crystal, space group, system, method, result
TiS (titanium(II) sulfide), "P4/nmm, tetragonal", -, PBEsol, average DOS within approximately ±0.2 eV of the Fermi level 0.873 states/eV per atom; mean Fermi velocity ⟨vF⟩ 3.492 10⁵ m/s; shear modulus (VRH average) 52.23 GPa; VRH-averaged elastic modulus E 133.9 GPa; single-crystal elastic constant C11 202.9 GPa; single-crystal elastic constant C12 103.0 GPa
hexagonal close-packed yttrium, -, under 4.5 GPa pressure, r2SCAN, "average DOS within approximately ±0.2 eV of the Fermi level 1.757 states/eV per atom; mean Fermi velocity ⟨vF⟩ 2.969 10⁵ m/s; orientationally averaged unscreened plasma frequency 4.328 eV; free-carrier plasma energy in the ab plane 3.563 eV; intraband plasma frequency ωp (E ∥ c) 5.551 eV; bulk resistivity × MFP, directional mean 9.940 10⁻¹⁶ Ω m²"